r²SCAN+rVV10 run on Fr2PdCl6 (Fm-3m) finished: shortest Pd–Cl bond length = 2.34 Å, shortest Fr–Cl bond length = 3.65 Å
r2SCAN meta-GGA run on Y2Fe17C3 (R-3m) finished: shortest Fe–C bond length = 1.89 Å, dNN(Fe–Fe) = 2.41 Å, shortest Y–C bond length = 2.52 Å
r2SCAN meta-GGA run on Eu2MgMoO6 (C2/m) finished: shortest Mo–O bond length = 1.94 Å, shortest Mg–O bond length = 2.04 Å, shortest Eu–O bond length = 2.41 Å
r2SCAN meta-GGA run on MgRu2Ga2 (P4/mbm) finished: shortest Ru–Ga bond length = 2.54 Å, shortest Mg–Ru bond length = 2.63 Å
r²SCAN+rVV10 run on Rh3SBr7 (P3m1) finished: shortest Rh–S bond length = 2.31 Å, shortest Rh–Br bond length = 2.48 Å
r2SCAN meta-GGA run on BaZn4Sn3 (P4/mmm) finished: dNN(Zn–Zn) = 2.72 Å, shortest Zn–Sn bond length = 2.74 Å, shortest Ba–Zn bond length = 3.64 Å
r2SCAN meta-GGA run on GdPd2Cd (P6_3/mmc) finished: shortest Pd–Cd bond length = 2.76 Å, shortest Gd–Pd bond length = 3.00 Å
r²SCAN+rVV10 run on In4As3Te (I-42m) finished: shortest In–As bond length = 2.66 Å, shortest In–Te bond length = 2.92 Å
r2SCAN meta-GGA run on PbHfV2O8 (P-3m1) finished: shortest V–O bond length = 1.63 Å, shortest Hf–O bond length = 2.06 Å, shortest Pb–O bond length = 2.66 Å
r²SCAN+U run on Fr2AgCoF6 (Immm) finished: shortest Co–F bond length = 1.92 Å, shortest Ag–F bond length = 2.39 Å, shortest Fr–F bond length = 3.14 Å
r2SCAN meta-GGA run on Fe3Ni2N (P4_132) finished: shortest Fe–N bond length = 1.96 Å, dNN(Ni–Ni) = 2.33 Å
r2SCAN meta-GGA run on Sc5Au3 (P6_3/mcm) finished: dNN(Sc–Sc) = 2.79 Å, shortest Sc–Au bond length = 2.87 Å